{"compound": "KNa8Ag4", "space_group": "I4/mmm, no. 139", "method": "phonons alone in r2SCAN, at 300 K", "conduction-electron mean free path at 300 K calculated with r2SCAN plus any correction for spin-orbit interaction [nm]": 21.2, "ρph(300 K) from r2SCAN with any SOC correction [uOhm cm]": 8.82}